Formula, Space group, Case, Theory, Remark, Result
rhombohedral La3MnFe8, R3m, -, HSE06, -, computed band gap E_g 0.0 eV
orthorhombic Sn4Te3Se, Cmmm, valence-band holes, r2SCAN with spin–orbit coupling, "The undoped crystal's own electrons and holes change the coefficient by 10 μV/K or more up to 10¹⁹ per cm³ at 300 K, up to 10¹⁹ at 600 K and up to 10²⁰ at 900 K, and the second set's often at heavier doping and lower temperature too. Those values, of which some even have their sign reversed, hang on the overlap, and on giving electrons and holes the same relaxation time. r2SCAN can close a real gap. HSE06 gives these bands no gap", Seebeck coefficient at room temperature and a carrier concentration of 1e+18 cm⁻³ -23 μV/K; Seebeck coefficient at room temperature and a carrier concentration of 1e+19 cm⁻³ 54 μV/K; Seebeck coefficient at room temperature and a carrier concentration of 1e+20 cm⁻³ 78 μV/K
CaMgS2, R-3m, -, r2SCAN, -, static relative permittivity 13
monoclinic In4N3Sb, Pm, -, PBEsol, -, density of states N(E) averaged over approximately E_F ± 0.2 eV 0.177 states/eV per atom
rhombohedral Cu3O2 (01-12), R-3m, "top layer half a plane of Cu, then O", r2SCAN, -, mean tensile surface stress (τ_11 + τ_22)/2 0.1 N/m
HgSc2S4, Fd-3m, -, r2SCAN, -, cell volume per atom 22 Å^3/atom
tetragonal RaHo2PdO5, P4/mbm, -, "a model fitted to full electron-phonon transport (PBEsol, on bands fitted to HSE06's)", -, "optimized power factor S²σ for electron doping (directional mean, model calibrated on full matrix elements) 2.3 μW/(cm K²)"
bromellite (beryllium monoxide), -, complex of a vacant Be site and a F dopant on an O site, HSE06, -, metastable E(2-/3-) - E_VBM 8.37 eV; metastable E_CBM - E(2-/3-) 1.21 eV
"trigonal CaCd2As2(0001) deposited on cubic Si(100), lattice match 3", -, -, r2SCAN+rVV10, -, work of separation (WoS) 1.21 J m⁻²; minimum distance across the interface d_min 2.47 Å; dipole-induced potential shift at the interface -1.37 eV
hexagonal Na2TaW5N8, P63/mmc, -, r2SCAN, -, cell volume per atom 10 Å^3/atom
tetragonal Mg2HgZnS4, I-42m, -, r2SCAN, -, slope of E_g versus pressure 50.9 meV/GPa; computed band-gap deformation potential dE_g/d ln V -3.23 eV; computed logarithmic volume derivative of the minimum direct bandgap -3.23 eV; bulk modulus (K) 63.5 GPa
tetragonal BaCaBi, P4/nmm, keeping the BaCaSb lattice, LDA (VWN), -, density of states N(E) averaged over approximately E_F ± 0.2 eV 1.661 states/eV per atom
CaGa4O7, C2/c, "P substituting for O (site 1 of 4), 1 in 14", MS-B86bl, "doubtful: the k-mesh, or the interpolation on it, may be too coarse", net μ_spin per cell 0.500 μ_B; max. atomic spin moment m_s 0.159 μ_B
monoclinic YCuSnS3, P21/m, ε_biax = +3% in the (001) plane, SCAN, -, computed minimum vertical band gap 1.833 eV
tetragonal Sc8SnSb5, I-4, "Bi dopant on a Sb site (site 1 of 2), site fraction 1/10", HSE06, -, ΔE_sub 0.6 eV
tetragonal ScHfPd2, P4/mmm, -, r2SCAN, -, "resistivity × MFP, worst axis 7.83 ×10⁻¹⁶ Ω m²"
monoclinic InB3N2As2, Cm, external pressure of 3 GPa, PBEsol, -, computed band gap E_g 0.0 eV
AlN(0001)–TiIr3 interface, -, -, r2SCAN, -, interface energy 2.07 J m⁻²
tetragonal Ba2AgSn7, P-4m2, -, r2SCAN, -, imaginary part of the interband dielectric function at 3 eV 16; imaginary part of the interband dielectric function at 5 eV 5.2
SrPb2Te2Se, Immm, -, LDA, -, hole effective mass (harmonic mean over directions) 0.193 m_e
trigonal zinc silicon nitride, P3m1, -, PBEsol, -, frequency of the lowest Γ-point optical mode (negative values denote imaginary frequencies) 162.7 cm-1
orthorhombic MoRhIr4, Cmmm, -, r2SCAN, -, DOS(E_F) 0.64 per eV per atom
monoclinic MoO2(010) deposited on palmierite-type Ba3V2O8(0001), -, -, r2SCAN+rVV10, -, minimum distance across the interface d_min 2.85 Å; dipole-induced potential shift at the interface 1.26 eV
monoclinic Cs2HgPbS4, C2, -, r2SCAN, -, computed minimum vertical band gap 1.525 eV